Calculated properties

Li4Co3Fe3Sb2O16 (P1) was studied in r2SCAN+U+rVV10, where its unit-cell volume equals 285.0 Å³, its number of atoms in the cell equals 28 and its volume per atom equals 10.18 Å³. Within PBEsol, Fe3Co3Pt2 (Pmm2, orthorhombic) is found to have a unit-cell volume of 95.75 Å³ and a number of atoms in the cell of 8. Within rMS-RPBEl, V4SnC2Se (P-6m2) is found to have a unit-cell volume (Z = 1) of 102.5 Å³. Sc4Sb3Se (Pm-3m, cubic) was studied in LDA, where its unit-cell volume (Z = 1) equals 180.3 Å³. Within r2SCAN+U, Sr4Fe4O11 (Pnnm, orthorhombic) is found to have a unit-cell volume of 466.6 Å³ and a number of formula units Z of 2. KAgO2 (Pmmm) was studied in AM05, where its unit-cell volume equals 65.18 Å³ and its number of atoms in the cell equals 4. Within r²SCAN, BaLaS2F (P4/nmm, tetragonal) is found to have a unit-cell volume of 261.6 Å³, a number of atoms in the cell of 10 and a volume per atom of 26.16 Å³. Cr3CAs (Cmcm, orthorhombic) was studied in PBEsol, where its unit-cell volume equals 218.4 Å³ and its number of formula units Z equals 4. Nb3Ga2 (P4/mbm) was studied in r2SCAN+rVV10, where its unit-cell volume (10 atoms) equals 166.1 Å³ and its volume per atom equals 16.61 Å³. Within PBE+D3(BJ), WMoS4 (Pmmn, orthorhombic) is found to have a unit-cell volume of 208.2 Å³ and a number of formula units Z of 2. Ba2Ag5O6 (P4/mmm, tetragonal) was studied in r²SCAN, where its unit-cell volume (13 atoms) equals 209.6 Å³ and its volume per atom equals 16.12 Å³. RbCaSbI6 (P312, trigonal) was studied in PET-MAD-S 1.6 (machine-learned potential), where its unit-cell volume equals 445.8 Å³, its number of formula units Z equals 1 and its volume per atom equals 49.54 Å³. PbO2 (lead(IV) oxide) (P2/m, monoclinic) was studied in r²SCAN, where its unit-cell volume (Z = 11) equals 487.7 Å³. YAg (Cmcm, orthorhombic) was studied in r²SCAN, where its unit-cell volume equals 197.0 Å³, its number of atoms in the cell equals 8 and its volume per atom equals 24.63 Å³. AgInZrSe3 (P21/m) was studied in PBEsol, where its unit-cell volume (12 atoms) equals 288.5 Å³. MoRu2Co (Pmm2, orthorhombic) was studied in r2SCAN+rVV10, where its unit-cell volume equals 104.3 Å³ and its number of atoms in the cell equals 8. Within r2SCAN+rVV10, Ir2I5Br (Cm, monoclinic) is found to have a unit-cell volume of 509.5 Å³, a number of formula units Z of 2 and a volume per atom of 31.85 Å³. Within PET-OMat-S (machine-learned potential), In6Ga2Te7S (Amm2) is found to have a unit-cell volume of 1017 Å³ and a number of atoms in the cell of 32. perovskite magnesium metagermanate (Pnma, orthorhombic) was studied in PBEsol, where its unit-cell volume equals 185.1 Å³ and its number of formula units Z equals 4. AgNi2Ga (P4/mmm) was studied in LDA, where its unit-cell volume (4 atoms) equals 48.95 Å³. KBa3La4V8O24 (P4/mmm, tetragonal) was studied in r²SCAN, where its unit-cell volume equals 473.6 Å³ and its number of atoms in the cell equals 40. Ba2SiTe2Se2 (P21/m) was studied in r2SCAN+rVV10, where its unit-cell volume equals 465.4 Å³, its number of formula units Z equals 2 and its volume per atom equals 33.24 Å³. Within PBE+D3, A15 V3Ge (Pm-3n) is found to have a unit-cell volume of 103.6 Å³ and a number of atoms in the cell of 8. Rb2CuTlF6 (Fm-3m, cubic) was studied in MACE-MPA-0 (machine-learned potential), where its unit-cell volume equals 700.8 Å³ and its number of atoms in the cell equals 40.